DFT results

Calculations on orthorhombic Ag₂SiTe₃ (Cmc2₁) with r2SCAN+rVV10 yield a total-energy difference E(nonpolar reference) − E(polar) of 162 meV per atom.